Simulation summary

crystal	space group	theory	remark	result
Li2MnCrF6	P1	r2SCAN+U	-	magnetic moment 1.0 μB per formula unit
Ti3CSb	Cmcm	r2SCAN	-	magnetic moment per formula unit 0.00 μB
FeCo2In3Ga	C2/m, #12	HISS	another spin order may be lower	total magnetic moment per formula unit 6.47 μ_B
IrSbTe	P213, #198	r2SCAN+rVV10	-	total magnetic moment per formula unit 0.00 μ_B
Sc6NiTe2	P-62m	PBE	-	magnetic moment 0.00 μB per formula unit
Na3BO3	P63/m	r2SCAN	-	total magnetic moment 0.00 μB/formula unit
Ba3CoRhO6	C2/c, #15	r2SCAN	another spin order may be lower	magnetic moment 4.00 μB per formula unit
Ni2Ir5Pt2	P-3m1, #164	r2SCAN	-	total spin moment 0.00 μB/formula unit
Cs2CuAlCl6	P-1, #2	HSE06	-	total spin moment 0.00 μB/formula unit
Ac2O2(C4O4)	C2/m, #12	r2SCAN+rVV10	-	total spin moment 0.00 μB per formula unit
LaCu3SbS2	Ama2, #40	r2SCAN	-	M_tot 0.00 μB per formula unit
MoTlOI4	C2, #5	optB86b-vdW+U	not the ground state	total magnetic moment per formula unit 1.00 μ_B